We ran MACE-MPA-0 (machine-learned potential) on BaAlP2O8 (P-3m1) and found that its lowest optical-branch frequency at the BZ center (negative for an imaginary mode) is -40.90 1/cm. When Ta2Si (ditantalum silicide) (I4/mcm) (biaxially strained by +3% in the (001) plane) is calculated with PBEsol, the lowest optical-branch frequency at the BZ center (negative for an imaginary mode) is 105.0 1/cm.